Simulation summary

r2SCAN+rVV10 gives KTe2F9 [P-1, No. 2] a unit-cell volume of 367.2 Å³ and a number of atoms in the cell of 24.
PET-OMat-S (machine-learned potential) gives Cu4Al3 [Immm, No. 71] a unit-cell volume (Z = 2) of 184.5 Å³.
WC gives K2NaBi [F-43m, No. 216] a unit-cell volume of 551.4 Å³ and a number of atoms in the cell of 16.
r2SCAN meta-GGA gives Cd5S3Te2 [R3m, No. 160] a unit-cell volume (hexagonal axes) of 871.8 Å³ and a number of formula units Z of 3.
r2SCAN+U predicts that MnZrO3 [R3c] has a unit-cell volume (hexagonal axes) of 366.6 Å³ and a number of atoms in the cell of 30.
DFT (PBE) predicts that NbBe3 [R-3m, No. 166] has a unit-cell volume (hexagonal axes, 36 atoms) of 379.1 Å³.
DFT-LDA gives L12 VRh3 a unit-cell volume (Z = 1) of 51.92 Å³.
SevenNet-l3i5 (machine-learned potential) predicts that AuGaAl [F-43m, No. 216] has a unit-cell volume (Z = 4) of 230.5 Å³.
HSE06 hybrid DFT predicts that KBa3Sb2BO3 [P-6m2] has a unit-cell volume of 271.1 Å³ and a number of formula units Z of 1.
rVV10 gives face-centered cubic Zr a unit-cell volume of 93.96 Å³ and a number of atoms in the cell of 4.
DFT (PBE) predicts that Mg2TiGeS6 [R3, No. 146] has a unit-cell volume (hexagonal axes) of 587.3 Å³ and a number of atoms in the cell of 30.
PBE+D3(BJ) gives W3MoS4Te4 [Pm, No. 6] a unit-cell volume of 255.8 Å³, a number of formula units Z of 1 and a volume per atom of 21.32 Å³.
SevenNet-l3i5 (machine-learned potential) gives Nb6AsP5 [Imm2] a unit-cell volume (Z = 2) of 394.6 Å³.
r2SCAN meta-GGA gives Ag2HgSiO4 [I-4, No. 82] a unit-cell volume of 217.6 Å³, a number of atoms in the cell of 16 and a volume per atom of 13.60 Å³.
MACE-MPA-0 (machine-learned potential) gives Hf2PbSi [Pmn21] a unit-cell volume of 166.6 Å³, a number of formula units Z of 2 and a volume per atom of 20.83 Å³.
r2SCAN meta-GGA predicts that BaBi4Ti2Sn2O15 [Cmc2_1, No. 36] has a unit-cell volume (96 atoms) of 1318 Å³ and a volume per atom of 13.73 Å³.